DFT results

crystal, symmetry, system, theory, remark, result
In2MoO6, "P42/mnm, No. 136", Sn(In) defect, r2SCAN with HSE06 band edges, "further charges may be stable; Its formation energy is below zero at every Fermi level, so either the crystal takes up this defect in bulk, or a competing phase that would limit it isn't listed", zero-phonon line energy E_ZPL for capture of a hole by the defect with charge 0 1.98 eV; relaxation energy for hole capture in charge state 0 0.59 eV; average phonon energy for hole capture in charge state 0 74 meV; lower limit of the Huang-Rhys parameter for hole capture at q = 0 8.0; classical barrier for nonradiative hole capture in charge state 0 0.81 eV; peak emission energy Eem for hole capture at charge 0 (if radiative) 1.39 eV
TaRuAs, F-43m, Ta vacancy, r2SCAN with HSE06 band edges, -, zero-phonon line energy E_ZPL for capture of a hole by the defect with charge 0 0.87 eV; relaxation energy for hole capture in charge state 0 0.18 eV; average phonon energy for hole capture in charge state 0 23 meV; lower limit of the Huang-Rhys parameter for hole capture at q = 0 7.8; classical barrier for nonradiative hole capture in charge state 0 0.66 eV; peak emission energy Eem for hole capture at charge 0 (if radiative) 0.69 eV
TaVO5, "P21/c, No. 14", Ta(i) defect, r2SCAN with HSE06 band edges, further charges may be stable, zero-phonon line energy E_ZPL for capture of a hole by the defect with charge +4 2.67 eV; relaxation energy for hole capture in charge state +4 1.17 eV; average phonon energy for hole capture in charge state +4 88 meV; lower limit of the Huang-Rhys parameter for hole capture at q = +4 13.3; classical barrier for nonradiative hole capture in charge state +4 0.48 eV; peak emission energy Eem for hole capture at charge +4 (if radiative) 1.50 eV
TiGeO4, "P21/c, No. 14", Cr(Ti) defect, r2SCAN with HSE06 band edges, -, zero-phonon line energy E_ZPL for capture of an electron by the defect with charge 0 1.67 eV; Franck–Condon shift for electron capture at charge 0 0.80 eV; average vibrational quantum for electron capture by a centre of charge 0 82 meV; lower bound to the Huang-Rhys S factor for electron capture at a centre in charge state 0 9.8; luminescence peak if a centre of charge 0 captures an electron radiatively 0.87 eV
Ba3HfF10, "Cmcm, No. 63", "Hf(Ba) defect, on the 4c site with fractional coordinates (0, 0.11, 0.25)", r2SCAN with HSE06 band edges, -, "zero-phonon line energy E_ZPL for capture of a hole by the defect with charge 0 6.93 eV; relaxation energy for hole capture in charge state 0 1.90 eV; average phonon energy for hole capture in charge state 0 30 meV; peak emission energy Eem for hole capture at charge 0 (if radiative) 5.04 eV; PL FWHM (300 K, hole capture, initial charge 0) 0.78 eV"
SrSi7N10, "Pc, No. 7", Si(i) defect, r2SCAN with HSE06 band edges, -, "zero-phonon line energy E_ZPL for capture of a hole by the defect with charge +1 2.80 eV; relaxation energy for hole capture in charge state +1 1.07 eV; peak emission energy Eem for hole capture at charge +1 (if radiative) 1.73 eV; PL FWHM (300 K, hole capture, initial charge +1) 0.67 eV"
InSbS, "C2/m, No. 12", Cl(S) defect, r2SCAN+rVV10 with HSE06 band edges, further charges may be stable, zero-phonon line energy E_ZPL for capture of a hole by the defect with charge -1 0.98 eV; relaxation energy for hole capture in charge state -1 0.27 eV; average phonon energy for hole capture in charge state -1 18 meV; lower limit of the Huang-Rhys parameter for hole capture at q = -1 14.7; classical barrier for nonradiative hole capture in charge state -1 0.46 eV; peak emission energy Eem for hole capture at charge -1 (if radiative) 0.71 eV
ZrSnS3, "Pnma, No. 62", Zr(Sn) defect, r2SCAN+rVV10 with HSE06 band edges, further charges may be stable, zero-phonon line energy E_ZPL for capture of a hole by the defect with charge +1 1.00 eV; relaxation energy for hole capture in charge state +1 0.34 eV; average phonon energy for hole capture in charge state +1 30 meV; lower limit of the Huang-Rhys parameter for hole capture at q = +1 11.4; classical barrier for nonradiative hole capture in charge state +1 0.32 eV; peak emission energy Eem for hole capture at charge +1 (if radiative) 0.66 eV
BaMg3TiN4, Cm, "N vacancy, site 2a at 0.62 0 0.37", r2SCAN with HSE06 band edges, further charges may be stable, zero-phonon line energy E_ZPL for capture of an electron by the defect with charge +2 1.89 eV; Franck–Condon shift for electron capture at charge +2 0.55 eV; average vibrational quantum for electron capture by a centre of charge +2 49 meV; lower bound to the Huang-Rhys S factor for electron capture at a centre in charge state +2 11.3; classical barrier height Eb for radiationless electron capture at defect charge +2 0.82 eV; luminescence peak if a centre of charge +2 captures an electron radiatively 1.34 eV
A-type Dy2O3, -, "N(O) defect, position 1a, x/a = 0, y/b = 0, z/c = 0", r2SCAN with HSE06 band edges, -, zero-phonon line energy E_ZPL for capture of an electron by the defect with charge 0 3.65 eV
AgScP2Se6, "P-31c, No. 163", V(P) defect, r2SCAN+rVV10 with HSE06 band edges, -, "zero-phonon line energy E_ZPL for capture of an electron by the defect with charge 0 1.21 eV; Franck–Condon shift for electron capture at charge 0 0.34 eV; average vibrational quantum for electron capture by a centre of charge 0 24 meV; classical barrier height Eb for radiationless electron capture at defect charge 0 0.56 eV; luminescence peak if a centre of charge 0 captures an electron radiatively 0.87 eV; spectral width of the emission at room temperature (e⁻ capture, initial q = 0) 0.32 eV"
AgCd2InSe4, I-42m, V on In's site, r2SCAN+rVV10 with HSE06 band edges, -, zero-phonon line energy E_ZPL for capture of an electron by the defect with charge +1 0.84 eV; Franck–Condon shift for electron capture at charge +1 0.22 eV; average vibrational quantum for electron capture by a centre of charge +1 24 meV; lower bound to the Huang-Rhys S factor for electron capture at a centre in charge state +1 9.1; classical barrier height Eb for radiationless electron capture at defect charge +1 0.45 eV; luminescence peak if a centre of charge +1 captures an electron radiatively 0.63 eV
Mg2VN3, "Cmc21, No. 36", "C(N) defect, position 4a, x/a = 0, y/b = 0.36, z/c = 0.13", r2SCAN with HSE06 band edges, -, zero-phonon line energy E_ZPL for capture of an electron by the defect with charge 0 1.71 eV; Franck–Condon shift for electron capture at charge 0 0.39 eV; average vibrational quantum for electron capture by a centre of charge 0 78 meV; luminescence peak if a centre of charge 0 captures an electron radiatively 1.32 eV
ordered Hf0.875Zr0.125O2, "P1, No. 1", Er(Zr) defect, r2SCAN with HSE06 band edges, -, zero-phonon line energy E_ZPL for capture of an electron by the defect with charge 0 5.10 eV; Franck–Condon shift for electron capture at charge 0 1.09 eV; average vibrational quantum for electron capture by a centre of charge 0 49 meV; lower bound to the Huang-Rhys S factor for electron capture at a centre in charge state 0 22.2; classical barrier height Eb for radiationless electron capture at defect charge 0 3.68 eV; luminescence peak if a centre of charge 0 captures an electron radiatively 4.01 eV
Sr2Zr3O8, "C2/m, No. 12", "Cl(O) defect, 4i position, fractional coordinates 0.4, 0, 0.55", r2SCAN with HSE06 band edges, further charges may be stable, zero-phonon line energy E_ZPL for capture of a hole by the defect with charge 0 4.71 eV; relaxation energy for hole capture in charge state 0 1.14 eV; average phonon energy for hole capture in charge state 0 61 meV; lower limit of the Huang-Rhys parameter for hole capture at q = 0 18.8; classical barrier for nonradiative hole capture in charge state 0 2.79 eV; peak emission energy Eem for hole capture at charge 0 (if radiative) 3.57 eV
ordered Cd0.5Zn0.5Te, "P3m1, No. 156", Te(Zn) defect, r2SCAN+rVV10 with HSE06 band edges, further charges may be stable, zero-phonon line energy E_ZPL for capture of a hole by the defect with charge -2 1.08 eV; relaxation energy for hole capture in charge state -2 0.40 eV; average phonon energy for hole capture in charge state -2 8 meV; lower limit of the Huang-Rhys parameter for hole capture at q = -2 47.3; classical barrier for nonradiative hole capture in charge state -2 0.29 eV; peak emission energy Eem for hole capture at charge -2 (if radiative) 0.68 eV